Simulation summary

Calculations on the (11-20) surface of CdInSbTe in R3m (top layer CdInSbTe, then CdInSbTe, from the bulk band edges) with HSE06 hybrid DFT yield a surface ionization potential (IP) of 5.16 eV.

Calculations on the (103) surface of Pr6N3S4Br in Pnma (top layer Br (out of SBr), then PrS, PrBr, S, S (out of SBr) and S, from the bulk band edges) with r2SCAN meta-GGA (remark: 4f levels left out) yield a surface ionization potential (IP) of 5.07 eV.

Calculations on a two-dimensional (2D) nanosheet of AlPS4 in C2/m (number of layers: 2) with HSE06+D3 yield a surface ionization potential (IP) of 6.84 eV.

Calculations on the (100) surface of PrSiP3 in Pna2_1 (top layer 2 P, then Si, from the bulk band edges) with r2SCAN meta-GGA (remark: 4f levels left out) yield a surface ionization potential (IP) of 4.70 eV.